First-principles data

Within r2SCAN with HSE06 band edges, a vacancy on the oxygen sublattice in 2H-CuScO₂ (remark: further charges may be stable) is found to have an E_ZPL (electron capture, initial charge +1) of 2.51 eV, a Franck-Condon shift dFC for capture of an electron by a center of charge +1 of 0.52 eV, a mean phonon energy ħω for electron capture at q = +1 of 43 meV, a Huang–Rhys factor (lower bound) for electron capture in the +1 charge state of 11.9, a classical NMP barrier (e⁻ capture, initial charge state +1) of 1.93 eV and a luminescence band maximum for radiative capture of an electron by the defect with charge +1 of 2.00 eV.
A vacancy on the silicon sublattice in SnSiSe₃ (P2₁/c) was studied in r2SCAN+rVV10 with HSE06 band edges (remark: further charges may be stable), where its E_ZPL (hole capture, initial charge -4) equals 1.12 eV, its dFC (hole capture, initial charge state -4) equals 0.41 eV, its free-to-bound emission peak (radiative hole capture, initial q = -4) equals 0.71 eV and its 300 K emission peak width (FWHM) for capture of a VBM hole by the -4 charge state equals 0.35 eV.
Interstitial O in BaAg2O2 (I41/amd) was studied in r2SCAN with HSE06 band edges (remark: further charges may be stable), where its E_ZPL (hole capture, initial charge -1) equals 1.67 eV, its dFC (hole capture, initial charge state -1) equals 0.77 eV, its free-to-bound emission peak (radiative hole capture, initial q = -1) equals 0.90 eV and its 300 K emission peak width (FWHM) for capture of a VBM hole by the -1 charge state equals 0.48 eV.
Within r2SCAN with HSE06 band edges, phosphorus at the nitrogen position in α-Ge₃N₄ (6c lattice site at (0.0, 0.68, 0.04) in reduced coordinates) (remark: further charges may be stable) is found to have an E_ZPL (electron capture, initial charge +2) of 3.07 eV, a Franck-Condon shift dFC for capture of an electron by a center of charge +2 of 2.04 eV, a mean phonon energy ħω for electron capture at q = +2 of 36 meV, a Huang–Rhys factor (lower bound) for electron capture in the +2 charge state of 56.9, a classical NMP barrier (e⁻ capture, initial charge state +2) of 0.13 eV and a luminescence band maximum for radiative capture of an electron by the defect with charge +2 of 1.04 eV.
A hydrogen interstitial defect in rhombohedral LiNbO₃ (R3c) was studied in DD-RSH-CAM, where its E_ZPL (hole capture, initial charge 0) equals 4.92 eV, its dFC (hole capture, initial charge state 0) equals 0.98 eV, its avg. phonon energy (h⁺ capture at q = 0) equals 97 meV, its lower limit of the Huang-Rhys parameter for hole capture at q = 0 equals 10.1, its classical activation energy for non-radiative capture of a hole by the defect with charge 0 equals 3.95 eV and its free-to-bound emission peak (radiative hole capture, initial q = 0) equals 3.94 eV.
Within r2SCAN with HSE06 band edges, O vacancy in Zn2GaO2N (Cmc21) (remark: further charges may be stable) is found to have an E_ZPL (electron capture, initial charge +1) of 1.33 eV, a Franck-Condon shift dFC for capture of an electron by a center of charge +1 of 0.83 eV, a mean phonon energy ħω for electron capture at q = +1 of 30 meV, a Huang–Rhys factor (lower bound) for electron capture in the +1 charge state of 27.5 and a classical NMP barrier (e⁻ capture, initial charge state +1) of 0.08 eV.
Oxygen at the arsenic position in Ga₄SbAs₃ (P4̄3m) was studied in r2SCAN+rVV10 with HSE06 band edges, where its E_ZPL (hole capture, initial charge 0) equals 0.56 eV, its dFC (hole capture, initial charge state 0) equals 0.65 eV, its avg. phonon energy (h⁺ capture at q = 0) equals 17 meV, its lower limit of the Huang-Rhys parameter for hole capture at q = 0 equals 38.0 and its classical activation energy for non-radiative capture of a hole by the defect with charge 0 equals 0.00 eV.
Tin at the indium position in Cu₂InAlTe₄ (I4̄) was studied in r2SCAN+rVV10 with HSE06 band edges, where its E_ZPL (hole capture, initial charge 0) equals 0.80 eV, its dFC (hole capture, initial charge state 0) equals 0.15 eV, its avg. phonon energy (h⁺ capture at q = 0) equals 20 meV, its lower limit of the Huang-Rhys parameter for hole capture at q = 0 equals 7.7, its classical activation energy for non-radiative capture of a hole by the defect with charge 0 equals 0.70 eV and its free-to-bound emission peak (radiative hole capture, initial q = 0) equals 0.65 eV.